## ThMn2P2 (P21/m)
r2SCAN results
ρ: 8.28 g/cc
cohesion energy: 4.67 eV atom⁻¹
DOS at EF: 0.537 per eV per atom